{"compound": "RbKOsO2F4", "space_group": "Cm", "system": "pressurized to 8 GPa", "method": "HSE06", "longest distance from K to its first shell of neighbours [Å]": 3.064, "change in volume [%]": -16.84}